monoclinic Sc5O6 [C2/m] / r²SCAN / volume of the unit cell (Z = 2): 254.5 Å³ / volume per atom: 11.57 Å³
cubic SnS2 [Fd-3m] / GGA-PBEsol / volume of the unit cell: 1106 Å³ / number of atoms in the cell: 48
orthorhombic InAsSe [Pnma] / vdW-DF-cx / volume of the unit cell (12 atoms): 309.7 Å³
tetragonal PtCoCu6 [P4/mmm] / GGA-PBE / volume of the unit cell: 98.97 Å³ / number of atoms in the cell: 8
CdGeO3 ilmenite / r²SCAN / volume of the unit cell (hexagonal axes, 30 atoms): 339.6 Å³ / volume per atom: 11.32 Å³
trigonal CdZn3Se4 [P3m1] / GGA-PBE / volume of the unit cell: 206.3 Å³ / number of formula units Z: 1
tetragonal V3Al [P4/mmm] / DFT-LDA / volume of the unit cell: 52.62 Å³ / number of atoms in the cell: 4 / volume per atom: 13.16 Å³
cubic Lu3PbC [Pm-3m] / DFT-LDA / volume of the unit cell (5 atoms): 101.2 Å³